Computed values

Compound	Space group	Method	Energy above hull [meV/atom]	Cohesive energy [eV/atom]	States at Fermi level [per eV per atom]	Unenhanced Sommerfeld coefficient [mJ/(mol K²)]	Density [g/cm³]
ZrMoP	P-62m	r2SCAN meta-GGA	0.0	5.98	0.38	2.70	7.57